| Compound | Symmetry | Theory | Cell volume V (16 atoms) [Å³] |
|---|---|---|---|
| Fe3Al | Fm-3m | MEAM (force field) | 190.9 |